BLYP predicts that Pt5Cu (P-6m2) has a density of states within about 0.2 eV of the Fermi level of 1.302 states/eV per atom.
r²SCAN gives SrMg₅Sn₂ (Immm, orthorhombic) a states at the Fermi level per eV per atom of its element (Sr 4d) of 0.37, a states at the Fermi level per eV per atom of its element (Sn 5s) of 0.037 and a states at the Fermi level per eV per atom of its element (Sn 5p) of 0.31.
r²SCAN gives GdCuAl3 (I4mm) an elastic constant (C11) of 160 GPa, an elastic constant (C12) of 45.0 GPa, an elastic constant (C13) of 71.8 GPa, an elastic constant (C33) of 134 GPa, an elastic constant (C44) of 66.0 GPa and an elastic constant (C66) of 66.8 GPa.
GGA-PBEsol predicts that KLuO2 (P63/mmc) has an elastic constant C13 of 34.59 GPa, an elastic constant C33 of 166.8 GPa, an elastic constant C44 of 35.30 GPa, a Poisson's ratio (Hill average) of 0.246, a longitudinal speed of sound in a polycrystal of 4.963 km/s and a transverse speed of sound in a polycrystal of 2.879 km/s.